When Ti₂Cu (space group I4/mmm, tetragonal) is calculated with r2SCAN, the net spin moment is 0.00 μB per atom.
We ran r2SCAN+rVV10 on TlCl₃ (space group Pnnm, orthorhombic) and found that its net spin moment is 0.00 μB per atom.